compound, symmetry, system, theory, result
TiNi2Al5, -, "(100)-oriented film, thickness: approx. 8 Å, indexing: ordered cell, substitution: Ru for outermost Al", DFT (PBEsol), density of states within about 0.2 eV of the Fermi energy 0.989 states/eV per atom
Ca2Pd5Pt5, Pmmm, -, r2SCAN meta-GGA, bulk resistivity times mean free path along the axis where the product is largest 17.8 ×10⁻¹⁶ Ω m²
tetragonal Pt9InGa2, P4/mmm, -, r2SCAN meta-GGA, bulk resistivity times mean free path along the axis where the product is largest 19.8 ×10⁻¹⁶ Ω m²
monoclinic Y6CoS5, C2/m, -, r2SCAN meta-GGA, plasma energy ħω_p 1.48 eV; root-mean-square Fermi velocity 2.40 ×10⁵ m/s; ρ·λ 57.4 ×10⁻¹⁶ Ω m²; minimum plasma frequency 1.27 eV; highest plasma frequency ωp in any direction 1.63 eV; ρλ along the most favorable axis 48.1 ×10⁻¹⁶ Ω m²
ThMoC2, Pnma, -, r2SCAN meta-GGA, volume per atom 14.2 Å³ per atom
rock salt lanthanum monosulfide, Fm-3m, -, DFT (PBEsol), elastic modulus C33 220 GPa; elastic modulus C44 22.5 GPa; elastic modulus C66 22.5 GPa
cubic ZrPdSn, F-43m, biaxially strained by +2% in the (111) plane, DFT (PBEsol), elastic strain energy 11.81 meV atom⁻¹; average in-plane stress (tensile positive) 4.542 GPa
tetragonal Sc5MnPd4, P4/mmm, spin polarization neglected, r2SCAN meta-GGA, density of states within about 0.4 eV of the Fermi energy 0.847 states/eV per atom